Computed values

- CsNiThSe3 (space group #2): r²SCAN+rVV10 shifted to the HSE06 gap refractive index at 589 nm (at 39° from a) 1.92, refractive index at 589 nm (at 33° from b) 2.29, refractive index at 589 nm (at 52° from a) 2.70